First-principles data

| Formula | Symmetry | Theory | Mean Bader charge (Ag) [e] | Mean Bader charge (Cr) [e] | Mean Bader charge (Te) [e] |
|---|---|---|---|---|---|
| Ag1 Cr2 Te4 | Fd-3m, cubic | r2SCAN+rVV10 | 0.12 | 0.98 | -0.52 |